Simulation summary

With HSE06, we obtain for Ba2LaAs2I (space group P-3m1) a highest Γ-point phonon frequency without LO–TO splitting (HSE06) of 170 cm⁻¹, an IR intensity of the strongest mode (HSE06) of 1233 km/mol per formula unit, a ΣI_IR/V (all modes, HSE06) of 7.49 km/mol per Å³, a strongest IR line intensity normalized to the sum of all IR intensities, calculated with HSE06 of 74 % and a HSE06 frequency of the most intense IR mode of 118 cm⁻¹.
With r2SCAN, we obtain for HfNi4As2 (space group P42/mnm) a T_c using a Morel–Anderson pseudopotential μ* of 0.10 of 1.2 K and a T_c using a Morel–Anderson pseudopotential μ* of 0.16 of 0.25 K.
Calculations on ZrGe2C3 (space group Imm2) with PBEsol yield a lowest optical-branch frequency at the BZ center (negative for an imaginary mode) of 125.6 cm⁻¹.
With r2SCAN, we obtain for RbICl6 (space group R-3m) a formation energy per atom of -0.78 eV/atom.
Calculations on ordered IrGa0.5Al0.5 (space group Fm-3m) with r2SCAN+rVV10 yield a ρ_calc of 14.78 g/cm3, an energy above the convex hull of competing phases of 11 meV per atom, an atomization energy per atom of 6.21 eV/atom and an electronic density of states at the Fermi level N(E_F) of 0.23 per eV per atom.
Calculations on a random alloy of ZnTe1−xSex (x = 0.378) (space group F-43m) with HSE06 yield a calculated E_g of 2.12 eV.
Calculations on TiVMo14 (space group Cmmm) with r2SCAN yield a closest Mo–Mo contact distance of 2.70 angstrom, a shortest Ti–Mo distance of 2.72 angstrom and a shortest V–Mo distance of 2.72 angstrom.
Calculations on Ta2RhPd6 (space group C2/m) with r2SCAN yield a formation energy per atom of -0.42 eV/atom.
With r2SCAN, we obtain for Nb2Zn3Al (space group R-3m) a Nb 4d partial density of states at the Fermi level per eV per Nb atom of 1.06, a Zn 3d partial density of states at the Fermi level per eV per Zn atom of 0.025 and an Al 3p partial density of states at the Fermi level per eV per Al atom of 0.35.
With r2SCAN+rVV10, we obtain for I4/mmm Bi2O2Te(112) on P42/mnm SnO2(101) a work of separation of 0.715 J/m2, a minimum distance across the interface d_min of 2.33 angstrom and an interface dipole potential of -1.26 eV.
Calculations on Ba2RhTaO6 (space group P63/mmc) with r2SCAN yield an average second-order on-site IFC of Ba atoms of 98 N/m, an average second-order on-site IFC of Rh atoms of 499 N/m, an average second-order on-site IFC of Ta atoms of 496 N/m and an average second-order on-site IFC of O atoms of 200 N/m.
Calculations on BiFe(BO3)2 (space group R-3) with r2SCAN+U yield a 15 component of the elastic stiffness tensor in Voigt notation of -19.9 GPa.
With r2SCAN+DMFT at 600 K with a fixed double counting, we obtain for MnCoAl2 (space group I4/mmm) (double counting: fixed, bands: r2scan, kelvin: 600) a share of the density of states projected onto magnetic ions at the poorer gap edge in dynamical mean-field theory (0 if there is no gap or a wide band sets it) of 0.00 %.
Calculations on sulfur incorporated on the carbon sublattice (SC) in Al4CO4 (space group Cmc21) (1/4 substitution) with r2SCAN yield a calculated widest gap in the density of states around E_F of 2.650 eV and a calculated ε(lowest unoccupied) − ε(highest occupied) of 1.066 eV.
With r2SCAN, we obtain for CaNi12P6 (space group R-3m) an EFG V_zz (Ca) of -0.58 ×10²¹ V/m², an asymmetry parameter of the electric field gradient at Ca of 0.00, a magnitude of the Ca quadrupole coupling constant of 0.569 MHz, a maximum calcium nuclear quadrupole resonance (NQR) frequency of 0.122 MHz, an EFG V_zz (P) of 1.07 ×10²¹ V/m² and an asymmetry parameter of the electric field gradient at P of 0.00.
Calculations on Ba11(CN2)2N6 (space group P42/mnm) with r2SCAN yield a n(Ba 5p) per atom summed over filled states of 5.9, a band center ε_5p − E_VBM of occupied Ba states of -13.06 eV, a n(C 2p) per atom summed over filled states of 2.0, a band center ε_2p − E_VBM of occupied C states of -6.94 eV, a n(N 2p) per atom summed over filled states of 4.4 and a band center ε_2p − E_VBM of occupied N states of -2.12 eV.
With PBEsol, we obtain for AgBi2O6(110) surface (space group P42/mnm) a surface energy per unit area of 0.55 J/m2.
Calculations on Cd3In2GaP3Se3 (space group Cm) with HISS yield a polycrystalline longitudinal elastic wave velocity v_l of 4.536 km/s, a transverse acoustic velocity v_T in polycrystalline form of 2.401 km/s and a Debye temperature Θ_D from the average sound velocity of 271.0 K.
With r2SCAN, we obtain for ScMg3Pd3 (space group R3m) an interband contribution to ε_2 at 0.5 eV of 102, an interband contribution to ε_2 at 0.75 eV of 57, an interband contribution to ε_2 at 1 eV of 51, an interband contribution to ε_2 at 1.25 eV of 32, an interband contribution to ε_2 at 1.5 eV of 25 and an interband contribution to ε_2 at 2 eV of 12.
With r2SCAN, we obtain for Mg2RhZn3 (space group R-3m) a Rh 4d partial density of states at the Fermi level per eV per Rh atom of 0.58 and a Zn 3d partial density of states at the Fermi level per eV per Zn atom of 0.011.
With r2SCAN, we obtain for Sc3N (space group P-3m1) an energy above the convex hull of competing phases of 38 meV per atom and an electronic density of states at the Fermi level N(E_F) of 0.44 per eV per atom.
Calculations on MnGa2PuO8 (space group Cmmm) with r2SCAN yield a formation energy per atom of -2.17 eV/atom.
Calculations on Ca3ScMg4 (space group P4/mmm) with r2SCAN yield an EFG V_zz (Sc) of 1.80 ×10²¹ V/m², an asymmetry parameter of the electric field gradient at Sc of 0.00, a magnitude of the Sc quadrupole coupling constant of 9.55 MHz and a maximum scandium nuclear quadrupole resonance (NQR) frequency of 2.05 MHz.
With r2SCAN+U, we obtain for MgNiTi2O6 (space group R3) a net magnetic moment μ of 0.00 μ_B/atom.
Calculations on KHf(CO3)(PO4) (space group P21) with r2SCAN yield an EFG V_zz (K) of 2.33 ×10²¹ V/m², an asymmetry parameter of the electric field gradient at K of 0.87, a magnitude of the K quadrupole coupling constant of 3.40 MHz, a maximum potassium nuclear quadrupole resonance (NQR) frequency of 1.90 MHz, an EFG V_zz (Hf) of 11.6 ×10²¹ V/m² and an asymmetry parameter of the electric field gradient at Hf of 0.77.
With vdW-DF3-opt2, we obtain for HgAlSI (space group P3m1) a hole effective mass (harmonic mean over directions) of 0.544 mₑ.
With r2SCAN, we obtain for Li2O2 (space group P-6m2) an ordinary index of refraction n_o (E ⊥ c) of 1.552 and a refractive index for light polarized along the c axis of 1.843.
Calculations on Pd4Pt3Ag (space group C2/m) with r2SCAN yield a volume per atom of 15.3 Å³ per atom.
With HSE06, we obtain for Ba2LaSc2AlO8 (space group Pmc21) a calculated E_g of 5.00 eV.
With HSE06+D3, we obtain for (NH4)8(TeBr5Cl)(TeBr6)3 (space group P4mm) a formation energy per atom of -0.56 eV/atom.
Calculations on Mg3MoO6 (space group R3) (calculated at 300 K) with r2SCAN yield a size of cubic forces relative to harmonic forces in per cent for classical thermal motion of 16, a four-phonon share of heat-carrying phonon scattering in per cent of 5 and a Wigner coherence term as a percentage of total κ_L of 7.
Calculations on Ta3CoRu2 (space group Cmmm) with r2SCAN yield a net magnetic moment μ of 0.00 μ_B/atom.